| Compound | Method | Remark | Result |
|---|---|---|---|
| non-crystalline C9H (density 2.588 g/cm³) | r²SCAN+rVV10 | a learned potential made the glass; this method failed its lab check; its conductivities tend to be low | Allen-Feldman thermal conductivity at 600 K 2.90 W/m-K |
| non-crystalline Si0.435N0.565:H (31 at.% H, density 2.412 g/cm³) | r²SCAN+rVV10 | a learned potential made the glass; this method failed its lab check; its conductivities tend to be low | Allen-Feldman thermal conductivity at 600 K 1.16 W/m-K |
| non-crystalline Si0.53Y0.3Al0.17Ox | r²SCAN+rVV10 | a learned potential made the glass; this method failed its lab check; its conductivities tend to be low | Allen-Feldman thermal conductivity at 600 K 0.940 W/m-K |
| non-crystalline Ge–Sb–Te (14 at.% Ge, 33 at.% Sb and 53 at.% Te) | r²SCAN+rVV10 | a learned potential made the glass; this method failed its lab check; its conductivities tend to be low | Allen-Feldman thermal conductivity at 100 K 0.151 W/m-K; Allen-Feldman thermal conductivity at 150 K 0.158 W/m-K; Allen-Feldman thermal conductivity at 200 K 0.160 W/m-K; Allen-Feldman thermal conductivity at 250 K 0.161 W/m-K; Allen-Feldman thermal conductivity at 400 K 0.163 W/m-K; Allen-Feldman thermal conductivity at 500 K 0.163 W/m-K |
| non-crystalline hafnium titanium oxide (Ti/(Hf+Ti) = 0.2) | r²SCAN+rVV10 | a learned potential made the glass; this method failed its lab check; its conductivities tend to be low | Allen-Feldman thermal conductivity at 600 K 1.02 W/m-K |
| non-crystalline As–Sb–Se (24 at.% As, 7 at.% Sb and 69 at.% Se) | r²SCAN+rVV10 | a learned potential made the glass; this method failed its lab check; its conductivities tend to be low | Allen-Feldman thermal conductivity at 100 K 0.129 W/m-K; Allen-Feldman thermal conductivity at 150 K 0.136 W/m-K; Allen-Feldman thermal conductivity at 200 K 0.139 W/m-K; Allen-Feldman thermal conductivity at 250 K 0.140 W/m-K; Allen-Feldman thermal conductivity at 400 K 0.142 W/m-K; Allen-Feldman thermal conductivity at 500 K 0.143 W/m-K |
| non-crystalline Hf0.65Al0.27Si0.08Ox | r²SCAN+rVV10 | a learned potential made the glass; this method failed its lab check; its conductivities tend to be low | Allen-Feldman thermal conductivity at 600 K 0.996 W/m-K |
| non-crystalline Ge–Sb–S (23 at.% Ge, 38 at.% Sb and 39 at.% S) | r²SCAN+rVV10 | a learned potential made the glass; this method failed its lab check; its conductivities tend to be low | Allen-Feldman thermal conductivity at 100 K 0.153 W/m-K; Allen-Feldman thermal conductivity at 150 K 0.164 W/m-K; Allen-Feldman thermal conductivity at 200 K 0.169 W/m-K; Allen-Feldman thermal conductivity at 250 K 0.171 W/m-K; Allen-Feldman thermal conductivity at 400 K 0.174 W/m-K; Allen-Feldman thermal conductivity at 500 K 0.175 W/m-K |
| non-crystalline In0.43Ge0.22Sn0.19Si0.16Ox | r²SCAN+rVV10 | a learned potential made the glass; this method failed its lab check; its conductivities tend to be low | Allen-Feldman thermal conductivity at 600 K 0.739 W/m-K |
| non-crystalline Ti0.63Nb0.24La0.13Ox | r²SCAN+rVV10 | a learned potential made the glass; this method failed its lab check; its conductivities tend to be low | Allen-Feldman thermal conductivity at 600 K 1.13 W/m-K |
| non-crystalline Ge–Te–S (5 at.% Ge, 14 at.% Te and 81 at.% S) | r²SCAN+rVV10 | a learned potential made the glass; this method failed its lab check; its conductivities tend to be low | Allen-Feldman thermal conductivity at 600 K 0.158 W/m-K |
| non-crystalline Si0.51Ge0.25Sr0.24Ox | r²SCAN+rVV10 | a learned potential made the glass; this method failed its lab check; its conductivities tend to be low | Allen-Feldman thermal conductivity at 100 K 0.365 W/m-K; Allen-Feldman thermal conductivity at 150 K 0.470 W/m-K; Allen-Feldman thermal conductivity at 200 K 0.539 W/m-K; Allen-Feldman thermal conductivity at 250 K 0.587 W/m-K; Allen-Feldman thermal conductivity at 400 K 0.670 W/m-K; Allen-Feldman thermal conductivity at 500 K 0.700 W/m-K |
| amorphous Si35N33H21C11 at 2.278 g/cm³ | r²SCAN+rVV10 | a learned potential made the glass; this method failed its lab check; its conductivities tend to be low | Allen-Feldman thermal conductivity at 600 K 1.11 W/m-K |
| non-crystalline Si:H (24 at.% H, density 2.129 g/cm³) | r²SCAN+rVV10 | a learned potential made the glass; this method failed its lab check; its conductivities tend to be low | Allen-Feldman thermal conductivity at 100 K 0.364 W/m-K; Allen-Feldman thermal conductivity at 150 K 0.466 W/m-K; Allen-Feldman thermal conductivity at 200 K 0.526 W/m-K; Allen-Feldman thermal conductivity at 250 K 0.562 W/m-K; Allen-Feldman thermal conductivity at 400 K 0.612 W/m-K; Allen-Feldman thermal conductivity at 500 K 0.625 W/m-K |
| non-crystalline Ga–As–Sb–Se (5 at.% Ga, 30 at.% As, 15 at.% Sb and 50 at.% Se) | r²SCAN+rVV10 | a learned potential made the glass; this method failed its lab check; its conductivities tend to be low | Allen-Feldman thermal conductivity at 100 K 0.137 W/m-K; Allen-Feldman thermal conductivity at 150 K 0.145 W/m-K; Allen-Feldman thermal conductivity at 200 K 0.149 W/m-K; Allen-Feldman thermal conductivity at 250 K 0.151 W/m-K; Allen-Feldman thermal conductivity at 400 K 0.153 W/m-K; Allen-Feldman thermal conductivity at 500 K 0.153 W/m-K |
| non-crystalline Si-Ca-O-N (cation ratio Si:Ca = 68:32, N/(N+O) = 0.6) | r²SCAN+rVV10 | a learned potential made the glass; this method failed its lab check; its conductivities tend to be low | Allen-Feldman thermal conductivity at 100 K 0.446 W/m-K; Allen-Feldman thermal conductivity at 150 K 0.655 W/m-K; Allen-Feldman thermal conductivity at 200 K 0.805 W/m-K; Allen-Feldman thermal conductivity at 250 K 0.913 W/m-K; Allen-Feldman thermal conductivity at 400 K 1.10 W/m-K; Allen-Feldman thermal conductivity at 500 K 1.16 W/m-K |
| amorphous Ta91Ti9 oxide | r²SCAN+rVV10 | a learned potential made the glass; this method failed its lab check; its conductivities tend to be low | Allen-Feldman thermal conductivity at 100 K 0.363 W/m-K; Allen-Feldman thermal conductivity at 150 K 0.488 W/m-K; Allen-Feldman thermal conductivity at 200 K 0.576 W/m-K; Allen-Feldman thermal conductivity at 250 K 0.641 W/m-K; Allen-Feldman thermal conductivity at 400 K 0.752 W/m-K; Allen-Feldman thermal conductivity at 500 K 0.789 W/m-K |
| non-crystalline Ge–Te–Se (24 at.% Ge, 21 at.% Te and 55 at.% Se) | r²SCAN+rVV10 | a learned potential made the glass; this method failed its lab check; its conductivities tend to be low | Allen-Feldman thermal conductivity at 100 K 0.119 W/m-K; Allen-Feldman thermal conductivity at 150 K 0.125 W/m-K; Allen-Feldman thermal conductivity at 200 K 0.128 W/m-K; Allen-Feldman thermal conductivity at 250 K 0.129 W/m-K; Allen-Feldman thermal conductivity at 400 K 0.131 W/m-K; Allen-Feldman thermal conductivity at 500 K 0.132 W/m-K |
| non-crystalline In0.58Ga0.24Mg0.18Ox | r²SCAN+rVV10 | a learned potential made the glass; this method failed its lab check; its conductivities tend to be low | Allen-Feldman thermal conductivity at 600 K 0.912 W/m-K |
| amorphous Hf85Sc15 oxynitride with 50% N | r²SCAN+rVV10 | a learned potential made the glass; this method failed its lab check; its conductivities tend to be low | Allen-Feldman thermal conductivity at 600 K 0.943 W/m-K |
| non-crystalline Si-B-Al-O-N (cation ratio Si:B:Al = 89:6:5, N/(N+O) = 0.45) | r²SCAN+rVV10 | a learned potential made the glass; this method failed its lab check; its conductivities tend to be low | Allen-Feldman thermal conductivity at 100 K 0.444 W/m-K; Allen-Feldman thermal conductivity at 150 K 0.683 W/m-K; Allen-Feldman thermal conductivity at 200 K 0.861 W/m-K; Allen-Feldman thermal conductivity at 250 K 0.994 W/m-K; Allen-Feldman thermal conductivity at 400 K 1.23 W/m-K; Allen-Feldman thermal conductivity at 500 K 1.32 W/m-K |
| non-crystalline Sn0.64Zn0.25Ge0.11Ox | r²SCAN+rVV10 | a learned potential made the glass; this method failed its lab check; its conductivities tend to be low | Allen-Feldman thermal conductivity at 600 K 0.901 W/m-K |
| non-crystalline Ge–Si–Se–S (33 at.% Ge, 8 at.% Si, 29 at.% Se and 30 at.% S) | r²SCAN+rVV10 | a learned potential made the glass; this method failed its lab check; its conductivities tend to be low | Allen-Feldman thermal conductivity at 100 K 0.166 W/m-K; Allen-Feldman thermal conductivity at 150 K 0.181 W/m-K; Allen-Feldman thermal conductivity at 200 K 0.187 W/m-K; Allen-Feldman thermal conductivity at 250 K 0.191 W/m-K; Allen-Feldman thermal conductivity at 400 K 0.196 W/m-K; Allen-Feldman thermal conductivity at 500 K 0.197 W/m-K |
| non-crystalline Si–Se (17 at.% Si and 83 at.% Se) | r²SCAN+rVV10 | a learned potential made the glass; this method failed its lab check; its conductivities tend to be low | Allen-Feldman thermal conductivity at 600 K 0.128 W/m-K |